DFT results

HSE06 hybrid DFT predicts that Hf on Al's site next to Sc on Al's site in wurtzite AlN [P63mc] has a total magnetization for charge state q = +1 of 0 Bohr magnetons, a total magnetization for charge state q = 0 of 1 Bohr magnetons and a total magnetization for charge state q = -1 of 2 Bohr magnetons.
r2SCAN+rVV10 predicts that the hexagonal tantalum disulfide (0001)/rhombohedral RbPrSe2(0001) interface has a closest atomic contact across the interface of 3.24 angstrom and an interface dipole potential of 3.90 eV.
phonons alone in r2SCAN, at 300 K gives Mg2RuSi2 [C2/m] a conduction-electron mean free path at 300 K calculated with r2SCAN plus any correction for spin-orbit interaction of 6.9 nm and an electron-phonon resistivity ρ_e-ph at T = 300 K of 30.62 μΩ-cm.
r2SCAN meta-GGA predicts that BaMgAgZn2 [Imm2] has a perceptual lightness L* of 82, a CIELAB a* of 11, a CIELAB b* (+ yellow, − blue) of -1 and a C* (CIELAB color) of 11.
r2SCAN meta-GGA gives cubic Ti6Au2ON [Fm-3m, No. 225] a calculated E_g (with SOC) of 0.00 eV.
DFT (PBEsol) predicts that rhombohedral Sr2PtPd3 [R-3m, No. 166] has a wavenumber of the lowest-lying optical phonon at the Brillouin zone centre (negative if imaginary) of 83.05 cm-1, an ab-plane electron-phonon resistivity at 300 K of 26.63 μΩ-cm, a c-axis ρ_e-ph at 300 K of 16.35 μΩ-cm, a total EPC strength λ of 0.252 and an electron mean free path at 300 K of 8.803 nm.
MS2 gives KLuW2O8 [C2/c] a formation energy per atom of -2.56 eV/atom.
r2SCAN meta-GGA predicts that monoclinic CaMg9Pd3 [C2/m, No. 12] has a G-modulus of 25.4 GPa, a Young's modulus of 66.4 GPa, a Poisson ratio (ν) of 0.31, a density ρ of 3.64 g cm⁻³, a bulk modulus B of 56.7 GPa and a universal anisotropy index A^U of 1.3.
LAK predicts that trigonal TiWS3Se [P3m1, No. 156] has a N(E) within ~0.4 eV of E_F of 0.257 states/eV per atom.
r2SCAN meta-GGA predicts that La3Ni [Pnma] has a mean atoms-in-molecules (AIM) basin volume for La of 31.9 Å3 and a mean atoms-in-molecules (AIM) basin volume for Ni of 26.3 Å3.
MACE-MPA-0 (machine-learned potential) predicts that C38-type MnAlGe ((110) biaxial strain, ε_∥ = +2%, ε_⊥ = 0) has a strain-induced change in total energy of 9.790 meV per atom and an average in-plane stress (σ_xx + σ_yy)/2 (tensile > 0) of 4.929 GPa.
r2SCAN+rVV10 predicts that Si0.89Al0.11OxNy glass (N/(N+O) = 0.85) (remark: a learned potential made the glass; this method failed its lab check; its conductivities tend to be low) has a κ_AF at 600 K of 1.78 W/(m K).
rVV10 predicts that trigonal Hf3SnSe5Te3 [P3m1, No. 156] has a N(E) within ~0.4 eV of E_F of 0.291 states/eV per atom, a Hill-averaged shear modulus G_H of 16.29 GPa, an aggregate Young's modulus Y (VRH) of 41.75 GPa, an elastic constant C11 of 84.51 GPa, an elastic constant C12 of 23.06 GPa and an elastic constant C13 of 13.35 GPa.
r2SCAN meta-GGA predicts that Ni7InSb2 [I4/mmm] has an electronic density of states at the Fermi level N(E_F) of 0.47 per eV per atom.
r2SCAN meta-GGA gives orthorhombic Mn3AlB4 [Pmmm, No. 47] a G-modulus of 143 GPa, a Young's modulus of 326 GPa, a Poisson ratio (ν) of 0.14, a density ρ of 5.47 g cm⁻³, a bulk modulus B of 139 GPa and a universal anisotropy index A^U of 0.69.
r2SCAN+rVV10 gives Fm-3m PtIn2(110) on Fm-3m Cu(110), fit 3 a work of interfacial separation of 2.62 J/m², a closest atomic contact across the interface of 2.60 angstrom and a contact potential difference of -0.0463 eV.
HISS gives cubic CrAl4 [Im-3m, No. 229] a ν_H of 0.208, a polycrystalline longitudinal sound velocity of 8.250 km s⁻¹, a polycrystalline shear wave velocity of 5.012 km s⁻¹ and a θ_D from elastic constants of 633.7 K.
r2SCAN meta-GGA predicts that MnNiZn [Imm2] has a dip position in the reflection spectrum of 580 nm and a reflectance at the local minimum of the reflection spectrum of 42 %.
r2SCAN meta-GGA predicts that orthorhombic Ca2HfO4 [Pbam, No. 55] (for T = 300 K) has an a-axis lattice thermal conductivity of a single 100 nm grain of 4.2 W/(m K), a single-grain lattice thermal conductivity κ_l (b axis, 100 nm grain) of 3.9 W/(m K) and an intragranular κ_lat along the c axis (grain size 100 nm) of 10 W/(m K).
r2SCAN+U, scaled to measurement gives CaGe2O5 [Pbam] a r²SCAN+U emission energy E_em of Mn²⁺ of 2.32 eV.
r2SCAN+rVV10 predicts that monoclinic ErCl3 [C2/m, No. 12] (remark: 4f levels left out) has a calculated electronic band gap of 5.18 eV.
r2SCAN shifted to the HSE06 gap gives orthorhombic BaCaPb [Pnma, No. 62] a long-wavelength refractive index of 3.90, a high-frequency dielectric constant ε_∞ of 15.2, a real part of the complex refractive index at 589 nm of 3.76, a long-wavelength refractive-index anisotropy of 0.118, a birefringence at 589 nm of 0.782 and a direct-transition absorption onset at α = 1 × 10⁴ cm⁻¹ of 0.67 eV.
DFT (PBEsol) gives trigonal CaGeSi4 [P-3m1, No. 164] a net magnetic moment μ of 0.00 μB/atom.
BLYP predicts that orthorhombic AuCuS [Cmcm, No. 63] (remark: doubtful: it includes the strain energy of another functional's geometry) has a formation energy per atom of -0.02 eV/atom.
r2SCAN meta-GGA predicts that tetragonal TaAgAu2 [P4/mmm, No. 123] has a bare intraband plasma frequency ħω_p of 6.56 eV, a minimum Drude plasma frequency over polarization directions of 5.46 eV, a lowest plasmon energy of 11.58 eV, a plasmonic FOM (−Re ε/Im ε) at 633 nm of 0.69, a solar absorptance α_s (opaque) of 33 % and a daylight transmission at 10 nm thickness of 33 %.
r2SCAN+rVV10 gives trigonal TlCaTmBr6 [P-31c, No. 163] (remark: 4f levels left out) a calculated minimum direct band gap of 4.33 eV, a calculated E_g (with SOC) of 3.84 eV and a calculated SOC-corrected minimum direct gap of 3.92 eV.
r2SCAN+D4 gives orthorhombic VSe5 [Cmcm, No. 63] a bulk modulus B of 30 GPa.
BLYP gives Nb2CuAg3 [P-6m2] a N(E) within ~0.4 eV of E_F of 0.434 states/eV per atom.
r2SCAN+rVV10 predicts that the orthorhombic nickel germanide (001)/M'-type gadolinium tantalate (001) interface, lattice match 2 (remark: this method failed a lab check: work of separation) has a work of interfacial separation of 0.839 J/m².
r2SCAN+rVV10 and r2SCAN gives Tl6SeI4 [P4/mnc] a mean polar LO phonon energy of 13 meV.
r2SCAN + spin-orbit coupling gives holes in orthorhombic Ca3P4 [Fdd2, No. 43] (remark: The undoped crystal's own electrons and holes change the coefficient by 10 μV/K or more up to 10¹⁹ per cm³ at 900 K, and the second set's often at heavier doping and lower temperature too. Those values hang on the gap, and on giving electrons and holes the same relaxation time. r2SCAN usually makes a gap too narrow. HSE06 gives these bands a gap of 1.47 eV) a Seebeck coefficient S at T = 300 K and doping concentration 1e+18 cm⁻³ of 671 uV/K, a Seebeck coefficient S at T = 300 K and doping concentration 1e+19 cm⁻³ of 473 uV/K, a Seebeck coefficient S at T = 300 K and doping concentration 1e+20 cm⁻³ of 277 uV/K and a Seebeck coefficient S at T = 300 K and doping concentration 1e+21 cm⁻³ of 87 uV/K.
r2SCAN meta-GGA predicts that Sc4NiZn [F-43m] has an electronic density of states at the Fermi level N(E_F) of 1.02 per eV per atom.